strontium titanate (SrTiO₃) [R3̄c] was studied in r2SCAN shifted to the HSE06 gap, where its long-wavelength limit of the optical refractive index n_∞ equals 2.23, its electronic dielectric constant equals 4.97, its real refractive index (589 nm) equals 2.32, its optical anisotropy Δn in the long-wavelength limit equals 0.003, its optical birefringence at 589 nm equals 0.003 and its Abbe no. equals 18. In experiments on SrTiO3 (Pm-3m), the refractive index is 2.417 (at 580 nm). In experiments on SrTiO3 (perovskite, Pm-3m), the electronic permittivity is 5.2. In experiments on SrTiO3 (phase not stated), the size of the birefringence is 0.0024 (single crystal, fully 18O-substituted, approximate low-temperature maximum, under 1.40 kV/cm along [110], rotating analyzer).
Within r2SCAN+rVV10 shifted to the HSE06 gap, SrRb₆Cl₈ [Fm3̄m] is found to have a long-wavelength limit of the optical refractive index n_∞ of 1.52, an electronic dielectric constant of 2.32, a real refractive index (589 nm) of 1.54, an Abbe no. of 50, a threshold energy for direct absorption of 1 per micrometer of 6.45 eV and a computed absorption edge offset above E_g of 0.01 eV.
CeLi₂RbBr₆ [R3̄] was studied in r2SCAN+U shifted to the HSE06 gap, where its long-wavelength limit of the optical refractive index n_∞ equals 1.59, its electronic dielectric constant equals 2.54, its real refractive index (589 nm) equals 1.61, its optical anisotropy Δn in the long-wavelength limit equals 0.020, its optical birefringence at 589 nm equals 0.022 and its Abbe no. equals 51.